[r2SCAN meta-GGA] La2ZrAg [P4/mmm]: cell volume = 114.8 Å³, number of atoms in the cell = 4
[DFT (PBEsol)] CuAu-ordered GaInP2 [P-4m2, tetragonal]: cell volume = 90.54 Å³, number of formula units Z = 1
[DFT (PBE)] LaZn3 [Cmcm, orthorhombic]: cell volume (16 atoms) = 329.1 Å³, volume per atom = 20.57 Å³
[r2SCAN meta-GGA] KYSe2 [P-3m1, trigonal]: cell volume (Z = 1) = 117.9 Å³
[PET-OMat-S (machine-learned potential)] RhAg6 [I4/mmm]: cell volume (14 atoms) = 240.8 Å³, volume per atom = 17.20 Å³
[DFT (PBEsol)] Mg2YFe2 [I4/mmm, tetragonal]: cell volume = 186.1 Å³, number of atoms in the cell = 10, volume per atom = 18.61 Å³
[vdW-DF] CdSn4Se5 [I4/m, tetragonal]: cell volume (20 atoms) = 595.2 Å³
[MS1] SrGa2S4 [I422, tetragonal]: cell volume (14 atoms) = 342.1 Å³